Simulation summary

Calculations on HfTiGe in P4/nmm, No. 129 with PET-OMat-S (machine-learned potential) yield a lowest optical-branch frequency at the BZ center (negative for an imaginary mode) of 92.79 cm⁻¹.
With r2SCAN meta-GGA, we obtain for InGa₃AsBi₃ in Amm2, No. 38 (remark: doubtful) a lowest optical-branch frequency at the BZ center (negative for an imaginary mode) of 30.75 cm⁻¹.
With PET-OMAD-S (machine-learned potential), we obtain for SnGe₈Si₃ in P3m1, No. 156 a lowest optical-branch frequency at the BZ center (negative for an imaginary mode) of 36.65 cm⁻¹.
Calculations on SnRhMnTi in F4̄3m, No. 216 (on the lattice of TiMnRhGe) with r2SCAN meta-GGA yield a lowest optical-branch frequency at the BZ center (negative for an imaginary mode) of 261.3 cm⁻¹.
With r2SCAN meta-GGA, we obtain for V8Rh in I4/mmm (+2.4% uniaxial strain along [001], other dimensions held) a lowest optical-branch frequency at the BZ center (negative for an imaginary mode) of 138.9 cm⁻¹.
Calculations on VIn3O4Cl4 in Fmm2 with r²SCAN+D3(BJ) yield a lowest optical-branch frequency at the BZ center (negative for an imaginary mode) of 77.66 cm⁻¹.
Calculations on Hf2TiGe2 in P4/mbm with DFT (PBEsol) yield a lowest optical-branch frequency at the BZ center (negative for an imaginary mode) of 86.97 cm⁻¹.
With PET-OMat-S (machine-learned potential), we obtain for MnSnBa₂O₆ in Fm3̄m, No. 225 (remark: not the ground state) a lowest optical-branch frequency at the BZ center (negative for an imaginary mode) of 120.8 cm⁻¹.